DFT results

BaYCuTeSe2 in No. 63; HSE06 + spin-orbit coupling; undoped conductivity over relaxation time (600 K): 9.8e-06 ×10¹⁸ per Ω m s; undoped conductivity over relaxation time (900 K): 0.0013 ×10¹⁸ per Ω m s
BaCaMgBi2 in No. 36; HSE06 + spin-orbit coupling; undoped conductivity over relaxation time (a, 300 K): 0.11 ×10¹⁸ per Ω m s; undoped conductivity over relaxation time (a, 600 K): 0.92 ×10¹⁸ per Ω m s; undoped conductivity over relaxation time (a, 900 K): 2.5 ×10¹⁸ per Ω m s; undoped conductivity over relaxation time (b, 600 K): 0.36 ×10¹⁸ per Ω m s; undoped conductivity over relaxation time (b, 900 K): 0.92 ×10¹⁸ per Ω m s
Sr2Cu2O5 in Pbam; r2SCAN + spin-orbit coupling (remark: The undoped crystal's own electrons and holes change the coefficient by 10 μV/K or more up to 10²¹ per cm³ at 300 K, up to 10²¹ at 600 K and up to 10²¹ at 900 K, and the second set's often at heavier doping and lower temperature too. Those values, of which some even have their sign reversed, hang on the overlap, and on giving electrons and holes the same relaxation time. r2SCAN can close a real gap); undoped conductivity over relaxation time (a, 300 K): 23 ×10¹⁸ per Ω m s; undoped conductivity over relaxation time (a, 600 K): 22 ×10¹⁸ per Ω m s; undoped conductivity over relaxation time (a, 900 K): 21 ×10¹⁸ per Ω m s; undoped conductivity over relaxation time (b, 300 K): 11 ×10¹⁸ per Ω m s; undoped conductivity over relaxation time (b, 600 K): 11 ×10¹⁸ per Ω m s; undoped conductivity over relaxation time (b, 900 K): 12 ×10¹⁸ per Ω m s
LiBaGe2 in No. 62; r2SCAN + spin-orbit coupling (remark: The undoped crystal's own electrons and holes change the coefficient by 10 μV/K or more up to 10²¹ per cm³ at 300 K, up to 10²¹ at 600 K and up to 10²¹ at 900 K, and the second set's often at heavier doping and lower temperature too. Those values hang on the overlap, and on giving electrons and holes the same relaxation time. r2SCAN can close a real gap. HSE06 gives these bands no gap); undoped conductivity over relaxation time (a, 300 K): 260 ×10¹⁸ per Ω m s; undoped conductivity over relaxation time (a, 600 K): 260 ×10¹⁸ per Ω m s; undoped conductivity over relaxation time (a, 900 K): 260 ×10¹⁸ per Ω m s; undoped conductivity over relaxation time (b, 300 K): 230 ×10¹⁸ per Ω m s; undoped conductivity over relaxation time (b, 600 K): 230 ×10¹⁸ per Ω m s; undoped conductivity over relaxation time (b, 900 K): 230 ×10¹⁸ per Ω m s
Hg3TeSe2 in No. 9; r2SCAN + spin-orbit coupling (remark: The undoped crystal's own electrons and holes change the coefficient by 10 μV/K or more up to 10¹⁹ per cm³ at 300 K, up to 10²⁰ at 600 K and up to 10²⁰ at 900 K, and the second set's often at heavier doping and lower temperature too. Those values, of which some even have their sign reversed, hang on the gap, and on giving electrons and holes the same relaxation time. r2SCAN can close a real gap. HSE06 gives these bands a gap of 0.01 eV); undoped conductivity over relaxation time (third, 300 K): 0.69 ×10¹⁸ per Ω m s; undoped conductivity over relaxation time (third, 600 K): 2.0 ×10¹⁸ per Ω m s; undoped conductivity over relaxation time (third, 900 K): 3.6 ×10¹⁸ per Ω m s
MgCd4Te5 in No. 119; r2SCAN + spin-orbit coupling; undoped conductivity over relaxation time (900 K): 0.0018 ×10¹⁸ per Ω m s
SrP2 in P21/c; HSE06 + spin-orbit coupling; undoped conductivity over relaxation time (best conducting, 900 K): 0.0013 ×10¹⁸ per Ω m s; undoped conductivity over relaxation time (second, 900 K): 0.00067 ×10¹⁸ per Ω m s; undoped conductivity over relaxation time (third, 900 K): 0.00055 ×10¹⁸ per Ω m s
BaRu2Ge2 in No. 70; r2SCAN + spin-orbit coupling (remark: The undoped crystal's own electrons and holes change the coefficient by 10 μV/K or more up to 10²¹ per cm³ at 300 K, up to 10²¹ at 600 K and up to 10²¹ at 900 K, and the second set's often at heavier doping and lower temperature too. Those values hang on the overlap, and on giving electrons and holes the same relaxation time. HSE06 gives these bands no gap); undoped conductivity over relaxation time (c, 300 K): 30 ×10¹⁸ per Ω m s; undoped conductivity over relaxation time (c, 600 K): 35 ×10¹⁸ per Ω m s; undoped conductivity over relaxation time (c, 900 K): 41 ×10¹⁸ per Ω m s
sperrylite (PtAs2); HSE06 + spin-orbit coupling; undoped conductivity over relaxation time (600 K): 0.023 ×10¹⁸ per Ω m s; undoped conductivity over relaxation time (900 K): 0.34 ×10¹⁸ per Ω m s
PrSF in P4/nmm; r2SCAN + spin-orbit coupling; undoped conductivity over relaxation time (a, 900 K): 0.00038 ×10¹⁸ per Ω m s; undoped conductivity over relaxation time (c, 900 K): 0.00012 ×10¹⁸ per Ω m s
Cu2HgGeSeS3 in No. 8; r2SCAN + spin-orbit coupling (remark: The undoped crystal's own electrons and holes change the coefficient by 10 μV/K or more up to 10¹⁸ per cm³ at 300 K, up to 10¹⁹ at 600 K and up to 10²⁰ at 900 K, and the second set's often at heavier doping and lower temperature too. Those values, of which some even have their sign reversed, hang on the gap, and on giving electrons and holes the same relaxation time. r2SCAN usually makes a gap too narrow. HSE06 gives these bands a gap of 0.95 eV); undoped conductivity over relaxation time (best conducting, 300 K): 0.027 ×10¹⁸ per Ω m s; undoped conductivity over relaxation time (best conducting, 600 K): 0.54 ×10¹⁸ per Ω m s; undoped conductivity over relaxation time (best conducting, 900 K): 1.7 ×10¹⁸ per Ω m s; undoped conductivity over relaxation time (second, 300 K): 0.021 ×10¹⁸ per Ω m s; undoped conductivity over relaxation time (second, 600 K): 0.46 ×10¹⁸ per Ω m s; undoped conductivity over relaxation time (second, 900 K): 1.6 ×10¹⁸ per Ω m s
Ca2Mg2CuP3 in No. 194; HSE06 + spin-orbit coupling; undoped conductivity over relaxation time (a, 600 K): 0.00019 ×10¹⁸ per Ω m s; undoped conductivity over relaxation time (a, 900 K): 0.014 ×10¹⁸ per Ω m s